DFT results

| compound | symmetry | functional | result |
|---|---|---|---|
| lithium tin arsenide LiSnAs | R3̄m, no. 166 | r2SCAN+rVV10 | conventional cell volume (hexagonal axes, 18 atoms) 394.9 Å³ |
| lutetium chromium aluminum carbide Lu₂Cr₄Al₃C₃ | C2/m, no. 12 | r²SCAN | volume of the unit cell 316.8 Å³; number of formula units Z 2 |
| Na6MgAl4CrO12 | Pc | r2SCAN+U | volume of the conventional unit cell (Z = 2) 608.6 Å³ |
| C18H10Cl2O2S2 | P-1 | r2SCAN+D3(BJ) | volume of the conventional unit cell 373.4 Å³; number of atoms in the cell 34 |
| Mo | - | PET-MAD-S 1.6 (machine-learned potential) | unit cell volume (2 atoms) 31.62 Å³ |
| calcium magnesium selenide Ca₂MgSe₃ | Immm, no. 71 | GGA-PBEsol | unit cell volume 283.6 Å³; number of atoms in the cell 12 |
| intermetallic Yb₂AgAuIn₄ | Amm2, no. 38 | r²SCAN | unit cell volume 373.5 Å³; number of formula units Z 2 |
| lithium zinc thorium telluride Li₂ZnThTe₄ | P2/m, no. 10 | GGA-PBEsol | conventional cell volume 215.4 Å³; number of formula units Z 1; volume per atom 26.92 Å³ |